Calculated properties

SnSbSe (space group Pmn2₁, no. 31) by PET-MAD-S 1.6 (machine-learned potential) => unit cell volume 185.4 Å³, number of formula units Z 2, volume per atom 30.89 Å³